La5AlTe4 [I4/m]; phonons alone in r2SCAN, at 300 K; r2SCAN electron mean free path at 300 K 7.7 nm
rhombohedral Mo₂Ta₂C₃ [#166]; phonons alone in r2SCAN, at 300 K; r2SCAN electron mean free path at 300 K 5.4 nm